crystal; space group; method; E_hull [meV/atom]; energy of cohesion [eV atom⁻¹]; crystal density [g/cm3]; formation energy E_f calculated with spin–orbit coupling (SOC) [eV atom⁻¹]
GeTaF7; P2_1; r2SCAN+rVV10; 0.0; 5.13; 5.47; -3.063